Calculated properties

Q: What does r2SCAN+U give for LiNbO3-type manganese metastannate (temp. 600 K)?
A: The median mean free path of heat carriers is 34 nm, the κ-weighted median phonon speed is 3.4 km/s and the median relaxation time of heat-carrying phonons is 8.0 ps.

Task: estimate the r2SCAN+rVV10 result for ferroelectric tin thiohypodiphosphate (temp. 300 K).
Answer: median mean free path of heat carriers 27 nm, κ-weighted median phonon speed 1.9 km/s and median relaxation time of heat-carrying phonons 12 ps

Task: estimate the DFT (r2SCAN) result for tetragonal magnesium indium oxide (MgIn2O4) (P4_122) (temp. 300 K).
Answer: median mean free path of heat carriers 240 nm, κ-weighted median phonon speed 3.3 km/s and median relaxation time of heat-carrying phonons 50 ps

Q: What does r2SCAN+U give for monoclinic F4MnZn (P2_1/c) (temp. 300 K)?
A: The median mean free path of heat carriers is 11 nm, the κ-weighted median phonon speed is 2.7 km/s and the median relaxation time of heat-carrying phonons is 3.7 ps.

Task: estimate the r2SCAN+U result for ZnCo2SbO6 (P1) (at 600 K).
Answer: median mean free path of heat carriers 15 nm, κ-weighted median phonon speed 3.3 km/s and median relaxation time of heat-carrying phonons 4.1 ps

Q: What does r2SCAN+U give for hexagonal CrMn3O8 (P6_3mc) (temp. 600 K)?
A: The median mean free path of heat carriers is 34 nm, the κ-weighted median phonon speed is 4.0 km/s and the median relaxation time of heat-carrying phonons is 8.4 ps.

Task: estimate the DFT (r2SCAN) result for cubic Cr4CuFeS4Se4 (F-43m) (temp. 300 K).
Answer: median mean free path of heat carriers 93 nm, κ-weighted median phonon speed 2.7 km/s and median relaxation time of heat-carrying phonons 27 ps

Task: estimate the r2SCAN+rVV10 result for rhombohedral Ca3Sr5Te8 (R-3m) (temp. 300 K).
Answer: median mean free path of heat carriers 34 nm, κ-weighted median phonon speed 1.8 km/s and median relaxation time of heat-carrying phonons 18 ps

Q: What does DFT (r2SCAN) give for orthorhombic BaO4SiSr (P2_12_12_1) (temp. 300 K)?
A: The median mean free path of heat carriers is 14 nm, the κ-weighted median phonon speed is 2.6 km/s and the median relaxation time of heat-carrying phonons is 4.9 ps.

Task: estimate the r2SCAN+U result for monoclinic Ca2CrO6Ta (P2_1/c) (temp. 300 K).
Answer: median mean free path of heat carriers 51 nm, κ-weighted median phonon speed 3.6 km/s and median relaxation time of heat-carrying phonons 11 ps

Task: estimate the DFT (r2SCAN) result for monoclinic GaNbO6Sr2 (C2/m) (temp. 300 K).
Answer: median mean free path of heat carriers 3.6 nm, κ-weighted median phonon speed 3.1 km/s and median relaxation time of heat-carrying phonons 1.4 ps

Q: What does DFT (r2SCAN) give for DyBi2O4Cl (P4/mmm) (at 600 K)?
A: The median mean free path of heat carriers is 12 nm, the κ-weighted median phonon speed is 2.2 km/s and the median relaxation time of heat-carrying phonons is 5.5 ps.